1. CuSO4 (copper sulfate) in P2_1/m: r2SCAN+U+rVV10 unit cell volume 145.8 Å³, number of formula units Z 2
2. Nd5SbTe4 in I4/m: r2SCAN+rVV10 conventional cell volume 636.6 Å³, number of atoms in the cell 20, volume per atom 31.83 Å³
3. SnS2 (tin disulfide) in P4_2/nmc: r2SCAN+rVV10 volume of the unit cell 154.9 Å³, number of formula units Z 2
4. SnGeSi2O8 in P1: rigid-ion Morse (force field) conventional cell volume (12 atoms) 199.9 Å³
5. Ir4HgIn3 in P4/mmm: SCAN+rVV10 unit-cell volume (Z = 1) 131.2 Å³, volume per atom 16.41 Å³
6. Al4PAs2Sb in P-42m: GGA-PBEsol unit-cell volume 193.0 Å³, number of formula units Z 1, volume per atom 24.13 Å³
7. Na3SbS4 in R3c: GGA-PBE cell volume V (hexagonal axes, Z = 6) 1157 Å³
8. SbICl4 in P1: r2SCAN+rVV10 unit cell volume 204.7 Å³, number of formula units Z 1
9. Nb2Ni in I4/mcm: HSE cell volume (12 atoms) 185.0 Å³
10. CsSnI2Br perovskite in P4/mmm: GGA-PBEsol conventional cell volume (5 atoms) 219.9 Å³
11. Ta3Al in Cmcm: r²SCAN cell volume 277.4 Å³, number of formula units Z 4, volume per atom 17.34 Å³
12. TiAl2 in Cmmm: EAM (force field) volume of the unit cell (12 atoms) 199.3 Å³
13. TiTaGe2 in P4/mmm: MACE-MPA-0 (machine-learned potential) unit cell volume 69.31 Å³, number of atoms in the cell 4
14. NbVFe2Sb2 in P-4m2: r²SCAN unit cell volume (6 atoms) 99.86 Å³, volume per atom 16.64 Å³
15. BaSrSbCl in R3m: rev-vdW-DF2 volume of the conventional unit cell (hexagonal axes, Z = 3) 452.7 Å³
16. K2Sb2Te3Se in P1: r2SCAN+rVV10 unit cell volume (8 atoms) 298.4 Å³, volume per atom 37.30 Å³
17. Lu5Nd3VCd3 in P6_3mc: GGA-PBE volume of the conventional unit cell (24 atoms) 661.2 Å³
18. AuBi4 in P4/nbm: GGA-PBE volume of the conventional unit cell (10 atoms) 300.9 Å³
19. Mg14CdZnO16 in P4/mmm: r²SCAN volume of the unit cell (32 atoms) 307.8 Å³
20. InAlGa2S6 in Cm: HSE cell volume V 407.0 Å³, number of atoms in the cell 20
21. Hg2Zn3Te5 in R3m: HSE volume of the unit cell (hexagonal axes) 943.9 Å³, number of atoms in the cell 30
22. Co4Ni5 in I4/mmm: EAM (force field) unit-cell volume 198.2 Å³, number of atoms in the cell 18
23. Rh2AlZn in P4/mmm: GGA-PBEsol unit-cell volume 52.45 Å³, number of atoms in the cell 4
24. NbBr5 (niobium pentabromide) in P-1: HSE06+D3 cell volume V 357.8 Å³, number of formula units Z 2, volume per atom 29.82 Å³